orthorhombic HfCr₂N (Amm2) was studied in PET-OMat-S (machine-learned potential), where its unit cell volume equals 107.1 Å³, its number of atoms in the cell equals 8 and its volume per atom equals 13.39 Å³.
trigonal ordered Ta₀.₅Nb₀.₅N (P3m1) was studied in PET-MAD-S 1.6 (machine-learned potential), where its unit cell volume equals 51.82 Å³, its number of atoms in the cell equals 4 and its volume per atom equals 12.96 Å³.
monoclinic ordered Mg₀.₆Hg₀.₄S₀.₄Te₀.₆ (Cm) was studied in LDA, where its unit cell volume (20 atoms) equals 566.7 Å³.
Within r²SCAN, orthorhombic Co₃Ni₄Pt₄ (Immm) is found to have a unit cell volume (22 atoms) of 276.3 Å³.
RuNi4Al5 (C2/m) was studied in GGA-PBEsol, where its unit cell volume (20 atoms) equals 241.3 Å³.
Within r²SCAN, trigonal Mn₂N (P3̄1m) is found to have a unit cell volume (9 atoms) of 99.81 Å³.
Within r2SCAN+U, monoclinic Ag₂WTcO₆ (P2₁/c) is found to have a unit cell volume of 232.6 Å³ and a number of formula units Z of 2.
monoclinic Cu₂ZnGeTe₂Se₂ (C2) was studied in HSE, where its unit cell volume (Z = 2) equals 395.2 Å³ and its volume per atom equals 24.70 Å³.
Within SevenNet-l3i5 (machine-learned potential), tetragonal Ba₂BiO₃F (P4/nmm) is found to have a unit cell volume of 293.5 Å³ and a number of formula units Z of 2.
triclinic CrHf₂O₆ (P1̄) was studied in r2SCAN+U, where its unit cell volume (9 atoms) equals 95.49 Å³ and its volume per atom equals 10.61 Å³.
tetragonal ordered Mg₀.₅Hg₀.₅Se (P4̄m2) was studied in GGA-PBEsol, where its unit cell volume equals 110.0 Å³, its number of atoms in the cell equals 4 and its volume per atom equals 27.51 Å³.
Within PET-OMat-S (machine-learned potential), Y2Ir6AlB3 (P-6m2) is found to have a unit cell volume (12 atoms) of 174.9 Å³ and a volume per atom of 14.57 Å³.